Simulation summary

| Formula | Space group | Method | Result |
|---|---|---|---|
| Pa2Co6C | Fm-3m | revTPSS | unit cell volume (Z = 4) 442.4 Å³ |
| Be3Zn4S5Se2 | R3m | DFT (r2SCAN) | cell volume V (hexagonal axes) 763.5 Å³; number of formula units Z 3 |